Simulation summary

[r²SCAN+rVV10] Ba2RbSe5U (Immm): distance to the next valence band of its spin = 0.23 eV
[DFT-r2SCAN] AgCl6MgRh (P-31c): electron density of states mass = 7.2 m_e, effective density of conduction states at 300 K = 4.8e+20 per cm³, distance to the next conduction band = 0.00 eV, hole mass = 3.0 m_e, hole density of states mass = 8.0 m_e, effective density of valence states at 300 K = 5.7e+20 per cm³
[DFT-r2SCAN] CaCu5-type Ni5Y, (0001) surface, outermost layer YNi2, subsurface 3 Ni: work function = 4.28 eV
[DFT-r2SCAN] β-divanadium hydride (C2/m): plasma frequency = 5.67 eV, rms Fermi velocity = 4.04 ×10⁵ m/s, resistivity times mean free path = 6.99 ×10⁻¹⁶ Ω m², lowest plasma frequency = 4.92 eV, highest plasma frequency = 6.37 eV, resistivity times mean free path along best axis = 5.44 ×10⁻¹⁶ Ω m²